HSE06 predicts that rhombohedral AuScTe2 [R3m] has a total spin moment of 0.00 μB per formula unit. r2SCAN gives monoclinic CrFeGe2Hf2 [P2_1/m] a total spin moment of 0.00 μB per formula unit. r2SCAN gives hexagonal Ba2NbO6Zr [P-6m2] a total spin moment of 0.00 μB per formula unit. r2SCAN predicts that tetragonal CoCu8IrNi2 [I4/mmm] (remark: another spin order may be lower) has a total spin moment of 2.87 μB per formula unit. r2SCAN+U predicts that triclinic La2MgMoO6 [P-1] has a total spin moment of 0.00 μB per formula unit. r2SCAN predicts that monoclinic B4Ga2O11Sr2 [C2] has a total spin moment of 0.00 μB per formula unit. r2SCAN gives monoclinic AgBaF6Zn [C2] a total spin moment of 1.00 μB per formula unit. r2SCAN predicts that tetragonal AsIrLi [P4/nmm] has a total spin moment of 0.00 μB per formula unit. r2SCAN+rVV10 predicts that Li4Sn [P213] has a total spin moment of 0.00 μB per formula unit. r2SCAN+rVV10 gives tetragonal SSb2Sc2Sr2 [I4/mmm] a total spin moment of 1.42 μB per formula unit. r2SCAN gives Ti3Nb2C4 [C2/m] a total spin moment of 0.00 μB per formula unit. r2SCAN gives orthorhombic Al5Co2NiPt2 [Amm2] (remark: another spin order may be lower) a total spin moment of 2.31 μB per formula unit.